r2SCAN meta-GGA gives TlCrS$_2$ (P2$_1$/m, #11) an E$_{hull}$ of 8 meV/atom, an energy of cohesion of 3.71 eV/atom, a volumetric mass density of 6.18 g/cc and a formation energy per atom including spin-orbit coupling of -0.811 eV/atom.
r2SCAN meta-GGA predicts that CdBeSe$_2$ (Pna2$_1$, #33) has a Fröhlich coupling constant α for electrons of 0.539, a binding energy of the electron polaron of 18 meV, an electron polaron effective mass of 0.21 m₀, a valence-band Fröhlich constant of 1.06, an E$_{bind}$ of the hole polaron of 35 meV and a mean polar LO phonon energy of 32 meV.
r2SCAN meta-GGA gives Nb$_3$CS$_3$ (P2$_1$/m, #11) a ΔH$_f$ of -1.09 eV/atom.
r2SCAN+rVV10 gives LiTl$_3$Ga$_2$I$_6$ (C2/m, #12) a mean atomic volume of 36.6 Å3/atom.
r2SCAN+rVV10 gives cubic Li(110) grown on orthorhombic NiB(010) a work of separation of 2.45 J/m^2, a minimum distance across the interface d$_{min}$ of 2.30 angstrom and a work function of Li minus that of NiB of -1.92 eV.
r2SCAN+rVV10 predicts that CsP (P2$_1$2$_1$2$_1$, #19) has an electron density-of-states effective mass of 0.86 m₀, an effective density of states in the conduction band at room temperature of 2e+19 cm^-3, a gap to the next-higher conduction band of 0.22 eV, a hole effective mass m$_h$* of 0.88 m₀, a density of states effective mass of holes of 1.2 m₀ and a VB effective density of states at room temperature of 3.1e+19 cm^-3.
r2SCAN meta-GGA predicts that a neutral missing cadmium atom in Cd$_2$GeP$_4$ (Pnma, #62) (cadmium chemical potential at its upper limit) has an energy of formation with atoms fixed at their unrelaxed positions of 2.24 eV and a change in net magnetisation of 0.0 Bohr magnetons.
r2SCAN+rVV10 with HSE06 band edges predicts that a native indium interstitial in In$_2$Se$_3$ (Imm2, #44) (growth conditions giving the lowest defect formation energy) (remark: further charges may be stable) has a formation energy for E$_F$ in the middle of the band gap of 1.01 eV.